First-principles data

Q: What does DFT (r2SCAN) give for Hf2N (space group P42/mnm)?
A: The unit cell volume (Z = 2) is 91.49 Å³.